formula  space group  theory  result
Mn₂PrNaO₆  No. 139  DFT-r2SCAN  volume of the unit cell (40 atoms) 420.0 Å³
ZnGeTe2  R-3m  DFT (LDA)  volume of the conventional unit cell (hexagonal axes) 284.7 Å³; number of atoms in the cell 12
delafossite CrAgO₂  -  r2SCAN+U  conventional cell volume (hexagonal axes, 12 atoms) 144.2 Å³; volume per atom 12.02 Å³
Bi2S3  R-3c  SOGGA  unit-cell volume (hexagonal axes, Z = 6) 806.1 Å³
Ge2Sc2Te5  Cm  PET-OMat-S (machine-learned potential)  volume of the conventional unit cell (18 atoms) 531.6 Å³
Ti₂ZrHfO₈  No. 12  DFT-r2SCAN  volume of the conventional unit cell 246.9 Å³; number of formula units Z 2
Hg₄Mg₂TeSSe₄  No. 12  r2SCAN+rVV10  conventional cell volume 549.1 Å³; number of atoms in the cell 24; volume per atom 22.88 Å³
InNaTe₂  No. 140  r2SCAN+rVV10  volume of the conventional unit cell 493.4 Å³; number of atoms in the cell 16
Rh4GaAs  Pmc21  DFT-r2SCAN  volume of the unit cell 167.8 Å³; number of formula units Z 2
AlCu₅Li₂Cs₄F₂₄  No. 10  r2SCAN+U  cell volume V 513.4 Å³; number of atoms in the cell 36; volume per atom 14.26 Å³
Ag8Se6S  Pm-3  r2SCAN+rVV10  unit cell volume (Z = 1) 360.2 Å³
Hf3N4  I-43d  DFT-r2SCAN  cell volume V 427.6 Å³; number of formula units Z 4
BiAgNi₃  No. 187  DFT-PBE  conventional cell volume (5 atoms) 81.86 Å³; volume per atom 16.37 Å³
Ni11NbO8(BO3)4  Pm  r2SCAN+U  unit cell volume (Z = 1) 341.6 Å³
wurtzite AlAs  P63mc  WC  conventional cell volume (4 atoms) 93.15 Å³; volume per atom 23.29 Å³
HfGe₆C₇  No. 44  PET-OMAD-S (machine-learned potential)  unit cell volume (28 atoms) 348.8 Å³